## inverse trirutile Cr2WO6 (P4_2/mnm, No. 136), start: r²SCAN
spin-polarised G₀W₀@r2SCAN (with PBEsol+U's spin-orbit coupling added) results
r2SCAN+G0W0 band gap with SOC: 1.96 eV
CBM exchange splitting Δ_ex (G₀W₀/r²SCAN + SOC): 0.00 eV
onset of unoccupied d states measured from the conduction band bottom (G0W0+SOC, r2SCAN starting point): 0.00 eV

## Mg4 O5 V1 (C2/m, No. 12), start: r²SCAN
spin-polarised G₀W₀@r2SCAN (with r2SCAN+U's spin-orbit coupling added) results
r2SCAN+G0W0 band gap with SOC: 3.46 eV
CBM exchange splitting Δ_ex (G₀W₀/r²SCAN + SOC): 0.00 eV
onset of unoccupied d states measured from the conduction band bottom (G0W0+SOC, r2SCAN starting point): 1.36 eV